DFT results

r²SCAN predicts that Ti8In2Sb [No. 12] has a states at Fermi level with spin-orbit coupling of 0.50 per eV per atom.

r²SCAN gives W2As3 [No. 11] a states at Fermi level with spin-orbit coupling of 0.36 per eV per atom.